{"compound": "BaCaMgWN4", "space_group": "I-4", "method": "Boltzmann equation in r2SCAN", "relative coherence contribution to the lattice thermal conductivity at 300 K (BTE, r2SCAN) [%]": 4.36, "max/min LTC anisotropy at 300 K (DFT-r2SCAN + BTE)": 1.63, "lattice contribution to the thermal conductivity along the least conducting axis at 300 K, calculated by solving the BTE with the r²SCAN functional [W/(m K)]": 3.21, "mean relative phonon linewidth at 300 K (r2SCAN) [%]": 2.3, "mean κ_lat at T = 300 K obtained by solving the phonon Boltzmann equation with r2SCAN force constants [W/(m K)]": 4.55}
{"compound": "terbium oxyselenide", "space_group": "P-3m1", "method": "Boltzmann equation in r2SCAN", "relative coherence contribution to the lattice thermal conductivity at 300 K (BTE, r2SCAN) [%]": 0.63, "max/min LTC anisotropy at 300 K (DFT-r2SCAN + BTE)": 1.64, "lattice contribution to the thermal conductivity along the least conducting axis at 300 K, calculated by solving the BTE with the r²SCAN functional [W/(m K)]": 10.62, "mean relative phonon linewidth at 300 K (BTE, r2SCAN) [%]": 1.07, "directionally averaged lattice contribution to the thermal conductivity at 300 K (DFT, r2SCAN) [W/(m K)]": 15.2}
{"compound": "CdGa2GeAs4", "space_group": "Pmn2_1", "method": "Boltzmann equation in r2SCAN+rVV10", "relative coherence contribution to the lattice thermal conductivity at 300 K (BTE, r2SCAN) [%]": 1.10, "max/min LTC anisotropy at 300 K (DFT-r2SCAN + BTE)": 1.06, "lattice contribution to the thermal conductivity along the least conducting axis at 300 K, calculated by solving the BTE with the r²SCAN functional [W/(m K)]": 10.47, "mean relative phonon linewidth at 300 K (BTE, r2SCAN) [%]": 0.83, "isotropically averaged lattice contribution to the thermal conductivity at 300 K (vdW-corrected r2SCAN) [W/(m K)]": 10.8}
{"compound": "In3AlSb4", "space_group": "P-43m", "method": "Boltzmann equation in r2SCAN+rVV10", "relative coherence contribution to the lattice thermal conductivity at 300 K (BTE, r2SCAN) [%]": 0.87, "max/min LTC anisotropy at 300 K (DFT-r2SCAN + BTE)": 1.00, "lattice contribution to the thermal conductivity along the least conducting axis at 300 K, calculated by solving the BTE with the r²SCAN functional [W/(m K)]": 12.19, "mean relative phonon linewidth at 300 K (BTE, r2SCAN) [%]": 0.75, "isotropically averaged lattice contribution to the thermal conductivity at 300 K (vdW-corrected r2SCAN) [W/(m K)]": 12.2}
{"compound": "double perovskite barium indium tantalate", "method": "Boltzmann equation in r2SCAN", "relative coherence contribution to the lattice thermal conductivity at 300 K (BTE, r2SCAN) [%]": 5.75, "max/min LTC anisotropy at 300 K (DFT-r2SCAN + BTE)": 1.00, "lattice contribution to the thermal conductivity along the least conducting axis at 300 K, calculated by solving the BTE with the r²SCAN functional [W/(m K)]": 6.65, "mean relative phonon linewidth at 300 K (BTE, r2SCAN) [%]": 2.08, "mean κ_lat at T = 300 K obtained by solving the phonon Boltzmann equation with r2SCAN force constants [W/(m K)]": 6.65}
{"compound": "barium metaniobate", "space_group": "Pbam", "method": "Boltzmann equation in r2SCAN", "relative coherence contribution to the lattice thermal conductivity at 300 K (BTE, r2SCAN) [%]": 15.28, "max/min LTC anisotropy at 300 K (DFT-r2SCAN + BTE)": 3.60, "lowest directional κL at 300 K (r2SCAN) [W/(m K)]": 2.04, "mean relative phonon linewidth at 300 K (BTE, r2SCAN) [%]": 3.69, "mean κ_lat at T = 300 K obtained by solving the phonon Boltzmann equation with r2SCAN force constants [W/(m K)]": 3.91}
{"compound": "LiGe2N3", "space_group": "Cmc2_1", "method": "Boltzmann equation in r2SCAN", "relative coherence contribution to the lattice thermal conductivity at 300 K (BTE, r2SCAN) [%]": 0.35, "max/min LTC anisotropy at 300 K (DFT-r2SCAN + BTE)": 1.47, "lattice contribution to the thermal conductivity along the least conducting axis at 300 K, calculated by solving the BTE with the r²SCAN functional [W/(m K)]": 41.94, "mean relative phonon linewidth at 300 K (BTE, r2SCAN) [%]": 0.43, "mean κ_lat at T = 300 K obtained by solving the phonon Boltzmann equation with r2SCAN force constants [W/(m K)]": 52.44, "r²SCAN κl,avg at T = 300 K and grain size d = 20 nm [W/(m K)]": 8.97}
{"compound": "chalcopyrite CdSiAs2", "space_group": "I-42d", "method": "Boltzmann equation in r2SCAN", "relative coherence contribution to the lattice thermal conductivity at 300 K (BTE, r2SCAN) [%]": 1.52, "max/min LTC anisotropy at 300 K (DFT-r2SCAN + BTE)": 1.11, "lattice contribution to the thermal conductivity along the least conducting axis at 300 K, calculated by solving the BTE with the r²SCAN functional [W/(m K)]": 7.14, "mean relative phonon linewidth at 300 K (BTE, r2SCAN) [%]": 0.99, "directionally averaged lattice contribution to the thermal conductivity at 300 K (DFT, r2SCAN) [W/(m K)]": 7.66}
{"compound": "takedaite (tricalcium diborate)", "method": "Boltzmann equation in r2SCAN", "relative coherence contribution to the lattice thermal conductivity at 300 K (BTE, r2SCAN) [%]": 38.00, "max/min LTC anisotropy at 300 K (DFT-r2SCAN + BTE)": 1.07, "lattice contribution to the thermal conductivity along the least conducting axis at 300 K, calculated by solving the BTE with the r²SCAN functional [W/(m K)]": 1.98, "mean relative phonon linewidth at 300 K (BTE, r2SCAN) [%]": 4.00, "directionally averaged lattice contribution to the thermal conductivity at 300 K (DFT, r2SCAN) [W/(m K)]": 2.07}
{"compound": "CuMg2GaSe4", "space_group": "I-42m", "method": "Boltzmann equation in r2SCAN", "relative coherence contribution to the lattice thermal conductivity at 300 K (BTE, r2SCAN) [%]": 2.00, "max/min LTC anisotropy at 300 K (DFT-r2SCAN + BTE)": 1.09, "lattice contribution to the thermal conductivity along the least conducting axis at 300 K, calculated by solving the BTE with the r²SCAN functional [W/(m K)]": 5.52, "mean relative phonon linewidth at 300 K (BTE, r2SCAN) [%]": 1.60, "mean κ_lat at T = 300 K obtained by solving the phonon Boltzmann equation with r2SCAN force constants [W/(m K)]": 5.84, "r²SCAN κl,avg at T = 300 K and grain size d = 20 nm [W/(m K)]": 1.64}
{"compound": "Ca2Ti3O8", "space_group": "C2/m", "method": "Boltzmann equation in r2SCAN", "relative coherence contribution to the lattice thermal conductivity at 300 K (BTE, r2SCAN) [%]": 27.33, "max/min LTC anisotropy at 300 K (DFT-r2SCAN + BTE)": 1.20, "lattice contribution to the thermal conductivity along the least conducting axis at 300 K, calculated by solving the BTE with the r²SCAN functional [W/(m K)]": 2.62, "mean relative phonon linewidth at 300 K (BTE, r2SCAN) [%]": 7.24, "mean κ_lat at T = 300 K obtained by solving the phonon Boltzmann equation with r2SCAN force constants [W/(m K)]": 2.91, "r²SCAN κl,avg at T = 300 K and grain size d = 20 nm [W/(m K)]": 1.96}
{"compound": "BaBi2O6", "space_group": "P-31m", "method": "Boltzmann equation in r2SCAN", "relative coherence contribution to the lattice thermal conductivity at 300 K (BTE, r2SCAN) [%]": 3.35, "max/min LTC anisotropy at 300 K (DFT-r2SCAN + BTE)": 1.89, "lowest directional κL at 300 K (r2SCAN) [W/(m K)]": 2.61, "mean relative phonon linewidth at 300 K (BTE, r2SCAN) [%]": 1.47, "mean κ_lat at T = 300 K obtained by solving the phonon Boltzmann equation with r2SCAN force constants [W/(m K)]": 4.17}
{"compound": "Lu2SeS2", "space_group": "Immm", "method": "Boltzmann equation in r2SCAN+rVV10", "relative coherence contribution to the lattice thermal conductivity at 300 K (BTE, r2SCAN) [%]": 1.21, "max/min LTC anisotropy at 300 K (DFT-r2SCAN + BTE)": 1.79, "lattice contribution to the thermal conductivity along the least conducting axis at 300 K, calculated by solving the BTE with the r²SCAN functional [W/(m K)]": 4.84, "mean relative phonon linewidth at 300 K (BTE, r2SCAN) [%]": 1.61, "mean κ_lat at T = 300 K obtained by solving the phonon Boltzmann equation with r2SCAN force constants [W/(m K)]": 7.11}
{"compound": "zirconium(IV) sulfide", "space_group": "P-3m1", "method": "Boltzmann equation in r2SCAN+rVV10", "relative coherence contribution to the lattice thermal conductivity at 300 K (BTE, r2SCAN) [%]": 0.85, "max/min LTC anisotropy at 300 K (DFT-r2SCAN + BTE)": 4.83, "lattice contribution to the thermal conductivity along the least conducting axis at 300 K, calculated by solving the BTE with the r²SCAN functional [W/(m K)]": 3.46, "mean relative phonon linewidth at 300 K (BTE, r2SCAN) [%]": 3.83, "mean κ_lat at T = 300 K obtained by solving the phonon Boltzmann equation with r2SCAN force constants [W/(m K)]": 12.29, "lab value": "thermal conductivity = 2.22 W/(m K)"}
{"compound": "ordered HfSe1.5S1.5", "space_group": "Pm", "method": "Boltzmann equation in r2SCAN+rVV10", "relative coherence contribution to the lattice thermal conductivity at 300 K (BTE, r2SCAN) [%]": 1.00, "max/min LTC anisotropy at 300 K (DFT-r2SCAN + BTE)": 14.47, "κ_lat along the lowest-conductivity axis (T = 300 K, r2SCAN+rVV10) [W/(m K)]": 1.14, "mean relative phonon linewidth at 300 K (dispersion-corrected r2SCAN) [%]": 1.1, "mean κ_lat at T = 300 K obtained by solving the phonon Boltzmann equation with r2SCAN force constants [W/(m K)]": 8.22}
{"compound": "zircon-type LuVO4", "space_group": "I41/amd", "method": "Boltzmann equation in r2SCAN", "relative coherence contribution to the lattice thermal conductivity at 300 K (BTE, r2SCAN) [%]": 4.99, "max/min LTC anisotropy at 300 K (DFT-r2SCAN + BTE)": 1.21, "lattice contribution to the thermal conductivity along the least conducting axis at 300 K, calculated by solving the BTE with the r²SCAN functional [W/(m K)]": 6.44, "mean relative phonon linewidth at 300 K (BTE, r2SCAN) [%]": 2.30, "mean κ_lat at T = 300 K obtained by solving the phonon Boltzmann equation with r2SCAN force constants [W/(m K)]": 6.88, "lab value": "thermal conductivity = 8 W/(m K) (single crystal, along c, undoped, approximate literature average)"}
{"compound": "chalcopyrite MgSnP2", "method": "Boltzmann equation in r2SCAN+rVV10", "relative coherence contribution to the lattice thermal conductivity at 300 K (BTE, r2SCAN) [%]": 0.72, "max/min LTC anisotropy at 300 K (DFT-r2SCAN + BTE)": 1.13, "lattice contribution to the thermal conductivity along the least conducting axis at 300 K, calculated by solving the BTE with the r²SCAN functional [W/(m K)]": 17.90, "mean relative phonon linewidth at 300 K (BTE, r2SCAN) [%]": 0.75, "mean κ_lat at T = 300 K obtained by solving the phonon Boltzmann equation with r2SCAN force constants [W/(m K)]": 18.70}